NaCl (sodium chloride) by revTPSS → unit cell volume (8 atoms) 181.1 Å³, volume per atom 22.64 Å³
ErPt₂ (Fd3̄m, no. 227) by revPBE+D3 → volume of the conventional unit cell (24 atoms) 429.6 Å³
SbGaH₆ (Fm3̄m, no. 225) by DFT-r2SCAN → volume of the unit cell (32 atoms) 415.8 Å³, volume per atom 12.99 Å³
AlGa₂NAs₂ (Imm2, no. 44) by SevenNet-l3i5 (machine-learned potential) → unit cell volume 222.3 Å³, number of atoms in the cell 12